Calculated properties

LuMn2GaGe (space group No. 107)
functional: DFT (r2SCAN)
volume of the unit cell (Z = 2): 175.0 Å³

Sr8AgCu15O16 (space group C2/m)
functional: hybrid DFT (HSE06)
cell volume (Z = 2): 1195 Å³

Al2STe2 (space group No. 44)
functional: PET-OMat-S (machine-learned potential)
volume of the unit cell (10 atoms): 304.3 Å³

Tl2Ga2AlSb5 (space group No. 160)
functional: DFT-PBEsol
unit cell volume (hexagonal axes): 954.3 Å³
number of formula units Z: 3

AgCuHgSnS4 (space group No. 82)
functional: AM05
volume of the unit cell: 360.2 Å³
number of atoms in the cell: 16

C2H6Cl5SeTa (space group No. 36)
functional: rVV10
conventional cell volume: 1019 Å³
number of atoms in the cell: 60

ZrSe (space group No. 129)
functional: HISS
unit cell volume (Z = 2): 81.74 Å³

rutile-type PdF2 (space group P42/mnm)
functional: DFT (LDA)
remark: doubtful: a missing or small moment may come from starting with too little spin, or none
unit cell volume (Z = 2): 76.43 Å³

CuZr (space group R-3m)
functional: DFT-PBEsol
volume of the unit cell (hexagonal axes, Z = 3): 104.3 Å³

CsTb3Cu8Ge8 (space group No. 123)
functional: DFT (r2SCAN)
unit cell volume (Z = 1): 372.8 Å³

Na6ZnGa2 (space group No. 12)
functional: DFT-PBEsol
volume of the unit cell: 469.9 Å³
number of atoms in the cell: 18

LiSbZr2O6 (space group No. 123)
functional: MACE-MPA-0 (machine-learned potential)
unit cell volume (Z = 1): 143.2 Å³

barium hydroxide iodide (Ba(OH)I) (space group No. 62)
functional: r²SCAN+rVV10
unit cell volume (16 atoms): 393.4 Å³

ordered RuGe0.25Si0.75 (space group No. 146)
functional: MACE-MPA-0 (machine-learned potential)
volume of the conventional unit cell (hexagonal axes): 325.4 Å³
number of atoms in the cell: 24
volume per atom: 13.56 Å³

Zr4In2CN (space group No. 164)
functional: DFT-PBEsol
unit cell volume: 140.1 Å³
number of atoms in the cell: 8

MgIn2ZrN4 (space group I-42m)
functional: hybrid DFT (HSE06)
volume of the unit cell: 236.6 Å³
number of atoms in the cell: 16
volume per atom: 14.79 Å³

Ca2ZrPbO6 (space group No. 146)
functional: DFT (r2SCAN)
cell volume (hexagonal axes, Z = 3): 409.9 Å³
volume per atom: 13.66 Å³

PrNdSb2 (space group No. 166)
functional: rev-vdW-DF2
volume of the conventional unit cell (hexagonal axes): 388.7 Å³
number of atoms in the cell: 12

Li4TeO5 (space group No. 2)
functional: MACE-MPA-0 (machine-learned potential)
volume of the conventional unit cell: 192.4 Å³
number of formula units Z: 2
volume per atom: 9.620 Å³

NaBiSeTe (space group No. 156)
functional: DFT-PBE
conventional cell volume (Z = 1): 147.9 Å³

Ru2CoNi3Al6 (space group No. 65)
functional: r²SCAN+rVV10
volume of the unit cell (24 atoms): 290.7 Å³

RaZrO3 (space group Pm-3m)
functional: DFT (r2SCAN)
volume of the conventional unit cell: 76.60 Å³
number of formula units Z: 1

Pb2Sn2SeS3 (space group No. 42)
functional: DFT (r2SCAN)
unit cell volume: 854.8 Å³
number of formula units Z: 4
volume per atom: 26.71 Å³

Zn2RuGa3 (space group No. 166)
functional: DFT-PBEsol
unit cell volume (hexagonal axes, 18 atoms): 277.6 Å³

Ga4Al3As6P (space group No. 119)
functional: GFN1-xTB (tight binding)
volume of the conventional unit cell: 640.4 Å³
number of formula units Z: 2
volume per atom: 22.87 Å³

ordered Ga0.5Al0.5N (space group No. 156)
functional: PBE+D3
cell volume (4 atoms): 44.32 Å³

CaPbTeS (space group No. 123)
functional: revTPSS
cell volume: 118.4 Å³
number of formula units Z: 1
volume per atom: 29.59 Å³

HfTaCu (space group No. 129)
functional: DFT-PBEsol
unit cell volume (6 atoms): 100.6 Å³
volume per atom: 16.77 Å³

Ti6Al2PN (space group No. 12)
functional: hybrid DFT (HSE06)
volume of the unit cell (Z = 2): 300.7 Å³

ordered In0.25Al0.125Ga0.625Te0.5S0.5 (space group No. 8)
functional: r²SCAN+D3(BJ)
cell volume V (32 atoms): 859.7 Å³

δ-niobium mononitride
functional: RPBE
unit cell volume (8 atoms): 87.46 Å³

Cs2NaCmBr6 (space group Fm-3m)
functional: r²SCAN+rVV10
unit cell volume (40 atoms): 1450 Å³